Computed values

At the r2SCAN with HSE06 band edges level, N_i in tetragonal Al1 N1 (P42/mnm) shows an emission width at 300 K (electron capture at charge 0) of 0.78 eV. At the r2SCAN with HSE06 band edges level, V_N in orthorhombic Mg3 N4 W1 (Pmn21) (position 2a, x/a = 0, y/b = 0.14, z/c = 0.6) (remark: further charges may be stable) shows an emission width at 300 K (hole capture at charge 0) of 0.52 eV. According to r2SCAN with HSE06 band edges, P_Si in monoclinic Al4 O8 Si1 (C2/m) has an emission width at 300 K (hole capture at charge 0) of 1.02 eV. At the r2SCAN+rVV10 with HSE06 band edges level, N_S in rhombohedral Rb1 S2 Y1 (R-3m) shows an emission width at 300 K (electron capture at charge 0) of 0.51 eV.